Computed values

BiAlS3 [P21/c] was studied in r2SCAN+rVV10 shifted to the HSE06 gap, where its refractive index at 589 nm normal to the ab plane equals 2.81, its index of refraction for b-polarized light (589 nm) equals 2.97 and its refractive index along the a axis at 589 nm equals 3.14.
KO₄PZn [Pna2₁, no. 33] was studied in r²SCAN, where its O 2p PDOS per atom integrated over occupied states equals 5.2 and its DOS-weighted average of E − E_VBM over occupied O 2p states equals -2.54 eV.
the Mg-Ni-In compound Mg₂Ni₃In [P6₃/mmc, no. 194] was studied in r²SCAN, where its small-sphere absorption in water over the 400–700 nm range equals 20 μm²/μm³ and its small-sphere absorption in water over the 700–1350 nm range equals 4.8 μm²/μm³.
Within r²SCAN, BaRuF6 [R-3m] (remark: doubtful) is found to have an orientationally averaged effective hole mass (harmonic average) of 7.525 mₑ.